Calculated properties

crystal & symmetry & case & theory & longitudinal elastic modulus (AMSET input) [GPa] \\
\hline
ordered Cd0.5Zn0.5Sb2 & F222 & temperature: 600, bands: hse06, carriers: electrons, doping: 19 & strained cells' stresses (r2SCAN+rVV10) & 65 \\
cesium scandium telluride CsScTe2 & R-3m & temperature: 900, bands: hse06, carriers: electrons, doping: 19 & strained cells' stresses (r2SCAN) & 57 \\